Calculated properties

- chalcopyrite copper thiogallate [I$\bar{4}$2d]: r2SCAN unit-cell volume 297.4 Å³, number of atoms in the cell 16
- LuSc$_{3}$O$_{6}$ [R3]: PBEsol unit-cell volume (hexagonal axes) 358.3 Å³, number of formula units Z 3